Calculated properties

r²SCAN+rVV10 predicts that triclinic C18H12F4I2N2 (#2) has a me* at 18° from [1−10] of 1.2 m_0, a me* at 13° from [11−1] of 3.5 m_0 and a me* at 19° from [111] of 3.9 m_0. r²SCAN with HSE06 band edges predicts that a substitutional Li impurity at the Hg site (LiHg) in tetragonal HgBeSe2 (#122) (in the growth that favours it most) (remark: further charges may be stable) has a defect formation energy ΔHD,q (q = -1, EF = EV) of 0.80 eV. r²SCAN+rVV10 predicts that an orthorhombic Cu3Sn (100)/apatite Ca5P3O12F (10-11) stack has a shortest interfacial contact distance of 1.98 Å and an interface dipole potential step ΔV of 1.10 eV. r²SCAN+rVV10 predicts that a configurationally random alloy of Bi2Te0.733Se2.267 (#166) has a formation energy per atom of -0.39 eV/atom. r²SCAN gives tetragonal Ta6VMo (#139) a mean Ta Bader volume of 17.8 Å^3, a mean V Bader volume of 12.5 Å^3 and a mean Mo Bader volume of 18.9 Å^3. r²SCAN predicts that orthorhombic CuMgScSe3 (#63) has a m*h,∥c of 0.34 m_0, an a-axis hole effective mass of 0.60 m_0 and a hole effective mass along the b axis of 1.8 m_0. rigid-ion Morse (force field) predicts that monoclinic SnSiO4 (#9) (remark: doubtful: it relaxed to a cell whose proportions differ from the given one's by over 8%) has an atomic volume of 16.5 Å³ per atom. r²SCAN gives orthorhombic HfZr2Sb3 (#63) an abs(CQ) for Zr of 10.8 MHz and a Zr NQR frequency ν_NQR (highest line) of 2.95 MHz.